ScCuAl2 (Cmcm, No. 63) by r2SCAN → field gradient Vzz (Sc) -1.64 ×10²¹ V/m², field gradient's asymmetry (Sc) 0.99, quadrupole coupling size (Sc) 8.74 MHz, highest NQR line (Sc) 1.68 MHz, field gradient Vzz (Cu) 2.97 ×10²¹ V/m², field gradient's asymmetry (Cu) 0.37
Li4ZnFeO6 (C2, No. 5) by r²SCAN+U → energy above hull 50 meV/atom, density 3.98 g/cm³
BaPdZrS3 (P21/m, No. 11) by r2SCAN → absorption of a small sphere in water (400 to 700 nm) 6.8 μm²/μm³, absorption of a small sphere in water (700 to 1350 nm) 1.2 μm²/μm³
La4Bi2N (P21/m, No. 11) by r²SCAN+rVV10 → field gradient Vzz (N) -0.85 ×10²¹ V/m², field gradient's asymmetry (N) 0.33, quadrupole coupling size (N) 0.419 MHz, highest NQR line (N) 0.349 MHz
Gd2UN4 (Pbam) by r2SCAN → mean electron effective mass 3.30 m_e
SrLa2Rh2 (C2/m, No. 12) by r2SCAN → electrons per atom (filled shells, La 5d) 2.1, band centre from the Fermi level (filled shells, La 5d) -2.07 eV, electrons per atom (filled shells, La 4f) 0.2, band centre from the Fermi level (filled shells, La 4f) -2.11 eV, electrons per atom (filled shells, Rh 4d) 8.5, band centre from the Fermi level (filled shells, Rh 4d) -2.31 eV
C33H20 (I-4, No. 82) by r²SCAN+rVV10 → formation energy 0.21 eV/atom
Mg4ZnTa3N8 (R-3m, No. 166) by r2SCAN → shear modulus 142 GPa, Young's modulus 349 GPa, Poisson ratio 0.23, density 8.18 g/cm³, hydrostatic bulk modulus 214 GPa, universal anisotropy index 0.29